We ran r2SCAN + SOC on ErAgS2 (I41md) and found that its S_a (undoped, 900 K) is 59 μV K⁻¹ and its intrinsic c-axis thermopower at 900 K is -758 μV K⁻¹.